{"compound": "YInN2", "space_group": "R-3m", "method": "DFT-PBE", "unit cell volume (hexagonal axes, 12 atoms) [Å³]": 165.8, "volume per atom [Å³]": 13.82}
{"compound": "La8Ag6CuAu", "space_group": "I4/mmm", "method": "DFT-PBEsol", "unit cell volume [Å³]": 830.2, "number of atoms in the cell": 32}